compound; space group; method; remark; result
YZnAsS; R-3m, #166; r²SCAN; -; non-SOC r2SCAN band gap 0.54 eV
Ba2La2Cu2Fe2O11; P4mm, #99; r²SCAN+U; -; "3d-projected electron count per Cu site in the occupied bands 9.1; EF-referenced center of mass of the occupied Cu 3d partial DOS -3.97 eV; 3d-projected electron count per Fe site in the occupied bands 5.7; EF-referenced center of mass of the occupied Fe 3d partial DOS -5.69 eV; 2p-projected electron count per O site in the occupied bands 5.1; EF-referenced center of mass of the occupied O 2p partial DOS -2.72 eV"
ordered LiBr0.2I0.8; I4/mmm, #139; PET-MAD-S 1.6 (machine-learned potential); -; "G_Hill 13.95 GPa; isotropic Young's modulus in the Voigt–Reuss–Hill (VRH) scheme 34.32 GPa; second-order elastic constant C11 40.89 GPa; second-order elastic constant C12 10.26 GPa; second-order elastic constant C13 13.60 GPa; second-order elastic constant C33 34.33 GPa"
CoMnO4; Pmc2_1, #26; r²SCAN+U+rVV10; -; "44 component of the elastic stiffness tensor in Voigt notation 11.9 GPa; 55 component of the elastic stiffness tensor in Voigt notation 13.0 GPa; 66 component of the elastic stiffness tensor in Voigt notation 118 GPa"
HfZrO4; P-1; r²SCAN; -; bulk modulus B0 172 GPa
Sr3CaRh; C2/m; r²SCAN; metallic, and in good metals electrons carry most of the heat; "bulk-to-shear modulus ratio 1.64; vl 3.30 km/s; transverse sound velocity 1.91 km/s; Debye velocity 2.12 km/s; Debye temperature θD 184 K; κL,min 0.34 W/mK"
Cu4MnS4(1 1 2) surface; I-42m, #121; r²SCAN; -; surface formation energy 0.5 J m-2
K2MgBr4; Cmmm, #65; r²SCAN+rVV10; -; magnetization M 0.0 μ_B/atom